Computed values

- scandium gold antimonide (ScAuSb2) (space group No. 8): r2SCAN meta-GGA energy above the convex hull 98 meV per atom, cohesive energy Ec 3.65 eV per atom, DOS(EF) 0.34 per eV per atom, band value of the electronic specific heat coefficient 3.24 mJ/(mol K²), D_calc 8.76 g/cm³, formation energy with SOC -0.512 eV per atom
- neodymium rhodium boride (NdRh4B4) (space group No. 137): r2SCAN meta-GGA energy above the convex hull 49 meV per atom, DOS(EF) 0.52 per eV per atom, band value of the electronic specific heat coefficient 10.98 mJ/(mol K²), D_calc 9.29 g/cm³
- Pt-Ga-Bi compound Pt6GaBi (space group No. 123): r2SCAN meta-GGA energy above the convex hull 72 meV per atom, cohesive energy Ec 5.14 eV per atom, DOS(EF) 0.48 per eV per atom, band value of the electronic specific heat coefficient 9.12 mJ/(mol K²), D_calc 18.47 g/cm³, formation energy with SOC -0.167 eV per atom
- CuGeAsS (space group No. 160): r2SCAN meta-GGA energy above the convex hull 0.0 meV per atom, cohesive energy Ec 3.66 eV per atom, DOS(EF) 0.03 per eV per atom, band value of the electronic specific heat coefficient 0.32 mJ/(mol K²), D_calc 5.04 g/cm³
- Sc4Ti2C3S3 (space group No. 15): r2SCAN meta-GGA energy above the convex hull 92 meV per atom, cohesive energy Ec 6.25 eV per atom, DOS(EF) 0.33 per eV per atom, band value of the electronic specific heat coefficient 9.2 mJ/(mol K²), D_calc 3.95 g/cm³
- Pd-Au compound Pd5Au2 (space group No. 15): r2SCAN meta-GGA energy above the convex hull 39 meV per atom, cohesive energy Ec 3.93 eV per atom, DOS(EF) 1.11 per eV per atom, band value of the electronic specific heat coefficient 18.34 mJ/(mol K²), D_calc 13.97 g/cm³, formation energy with SOC -0.033 eV per atom
- Ba-In compound Ba8In3 (space group No. 2): r2SCAN meta-GGA energy above the convex hull 7 meV per atom, cohesive energy Ec 2.51 eV per atom, DOS(EF) 0.39 per eV per atom, band value of the electronic specific heat coefficient 10.2 mJ/(mol K²), D_calc 4.68 g/cm³
- Mn-Pt-Sn compound Mn4Pt15Sn (space group No. 123): r2SCAN meta-GGA energy above the convex hull 6 meV per atom, cohesive energy Ec 5.55 eV per atom, DOS(EF) 0.69 per eV per atom, band value of the electronic specific heat coefficient 32.4 mJ/(mol K²), D_calc 17.8 g/cm³, formation energy with SOC -0.459 eV per atom
- SrPd2Sn2 (space group P21/m): r2SCAN meta-GGA energy above the convex hull 0.0 meV per atom, cohesive energy Ec 4.05 eV per atom, DOS(EF) 0.48 per eV per atom, band value of the electronic specific heat coefficient 5.65 mJ/(mol K²), D_calc 7.67 g/cm³, formation energy with SOC -0.743 eV per atom
- barium strontium silicide (Ba2Sr3Si7) (space group No. 189): r2SCAN meta-GGA energy above the convex hull 4 meV per atom, cohesive energy Ec 4.01 eV per atom, DOS(EF) 0.23 per eV per atom, band value of the electronic specific heat coefficient 6.6 mJ/(mol K²), D_calc 3.82 g/cm³
- La-Sc-Pt-Sn compound LaScPt2Sn2 (space group No. 164): r2SCAN meta-GGA energy above the convex hull 20 meV per atom, cohesive energy Ec 5.42 eV per atom, DOS(EF) 0.31 per eV per atom, band value of the electronic specific heat coefficient 4.44 mJ/(mol K²), D_calc 10 g/cm³, formation energy with SOC -1.098 eV per atom
- SrNi2P4 (space group I4/mmm): r2SCAN meta-GGA energy above the convex hull 0.0 meV per atom, cohesive energy Ec 4.25 eV per atom, DOS(EF) 0.30 per eV per atom, band value of the electronic specific heat coefficient 4.97 mJ/(mol K²), D_calc 4.62 g/cm³
- calcium silver indium silicide (Ca3AgIn3Si2) (space group No. 189): r2SCAN meta-GGA energy above the convex hull 50 meV per atom, cohesive energy Ec 3.34 eV per atom, DOS(EF) 0.18 per eV per atom, band value of the electronic specific heat coefficient 3.87 mJ/(mol K²), D_calc 4.98 g/cm³
- Ca-Pd-Au compound Ca8Pd2Au (space group No. 8): r2SCAN meta-GGA energy above the convex hull 75 meV per atom, cohesive energy Ec 2.99 eV per atom, DOS(EF) 0.63 per eV per atom, band value of the electronic specific heat coefficient 16.3 mJ/(mol K²), D_calc 3.50 g/cm³, formation energy with SOC -0.417 eV per atom
- lutetium platinum silicide (LuPt2Si2) (space group No. 139): r2SCAN meta-GGA energy above the convex hull 62 meV per atom, cohesive energy Ec 6.02 eV per atom, DOS(EF) 0.52 per eV per atom, band value of the electronic specific heat coefficient 6.15 mJ/(mol K²), D_calc 12.34 g/cm³, formation energy with SOC -0.999 eV per atom
- La2AgIn (space group P4/mmm): r2SCAN meta-GGA energy above the convex hull 18 meV per atom, cohesive energy Ec 3.73 eV per atom, DOS(EF) 0.82 per eV per atom, band value of the electronic specific heat coefficient 7.72 mJ/(mol K²), D_calc 7.08 g/cm³
- iron gold telluride (FeAuTe4) (space group No. 12): r²SCAN+rVV10 energy above the convex hull 53 meV per atom, cohesive energy Ec 3.16 eV per atom, DOS(EF) 0.48 per eV per atom, band value of the electronic specific heat coefficient 6.84 mJ/(mol K²), D_calc 8.29 g/cm³, formation energy with SOC -0.032 eV per atom
- chromium tin sulfide (CrSnS2) (space group No. 166): r2SCAN meta-GGA energy above the convex hull 38 meV per atom, cohesive energy Ec 3.90 eV per atom, DOS(EF) 0.19 per eV per atom, band value of the electronic specific heat coefficient 1.80 mJ/(mol K²), D_calc 4.67 g/cm³, formation energy with SOC -0.733 eV per atom
- La-Ni-Ga compound La3Ni7Ga2 (space group No. 166): r2SCAN meta-GGA energy above the convex hull 43 meV per atom, cohesive energy Ec 4.56 eV per atom, DOS(EF) 0.46 per eV per atom, band value of the electronic specific heat coefficient 13.0 mJ/(mol K²), D_calc 8.39 g/cm³
- thorium palladium antimonide (Th6PdSb2) (space group No. 189): r²SCAN+rVV10 energy above the convex hull 0.0 meV per atom, cohesive energy Ec 6.02 eV per atom, DOS(EF) 0.95 per eV per atom, band value of the electronic specific heat coefficient 20.16 mJ/(mol K²), D_calc 11.07 g/cm³, formation energy with SOC -0.677 eV per atom
- La-Rh-Cu-Zn compound LaRhCuZn (space group No. 160): r2SCAN meta-GGA energy above the convex hull 66 meV per atom, cohesive energy Ec 4.16 eV per atom, DOS(EF) 0.46 per eV per atom, band value of the electronic specific heat coefficient 4.28 mJ/(mol K²), D_calc 7.87 g/cm³
- scandium indium oxide (Sc3InO) (space group No. 63): r2SCAN meta-GGA energy above the convex hull 48 meV per atom, cohesive energy Ec 5.03 eV per atom, DOS(EF) 0.61 per eV per atom, band value of the electronic specific heat coefficient 7.25 mJ/(mol K²), D_calc 4.89 g/cm³
- Ba-Rh-Al compound BaRhAl9 (space group No. 194): r2SCAN meta-GGA energy above the convex hull 6 meV per atom, cohesive energy Ec 4.01 eV per atom, DOS(EF) 0.38 per eV per atom, band value of the electronic specific heat coefficient 9.8 mJ/(mol K²), D_calc 3.86 g/cm³
- rubidium cerium titanium selenide (Rb2Ce2TiSe6) (space group No. 12): r²SCAN+rVV10 energy above the convex hull 80 meV per atom, cohesive energy Ec 4.60 eV per atom, DOS(EF) 0.73 per eV per atom, band value of the electronic specific heat coefficient 19.0 mJ/(mol K²), D_calc 4.55 g/cm³